monoclinic BaNbRbS<sub>4</sub> (P2<sub>1</sub>/m) by r2SCAN+rVV10 => mean Bader basin volume (Rb) 28.7 Å³, mean Bader basin volume (Ba) 27.1 Å³, mean Bader basin volume (Nb) 14.1 Å³, mean Bader basin volume (S) 36.0 Å³
hexagonal Bi<sub>3</sub>CoZr<sub>5</sub> (P6<sub>3</sub>/mcm) by r2SCAN => electrons per atom (filled shells, Bi 6p) 3.5, band centre from the Fermi level (filled shells, Bi 6p) -3.65 eV